DFT results

When CdB2F8 in C2/c, No. 15 is calculated with r2SCAN shifted to the HSE06 gap, the nb(589 nm) is 1.38, the RI at 589 nm (36° from the c axis) is 1.38 and the index of refraction at 589 nm along a principal axis tilted 23° from a is 1.39. We ran r2SCAN+rVV10 shifted to the HSE06 gap on Y2LaLi3Te6 in C2/m, No. 12 and found that its refractive index at 589 nm normal to the ab plane is 2.99, its nb(589 nm) is 3.17 and its na(589 nm) is 3.17.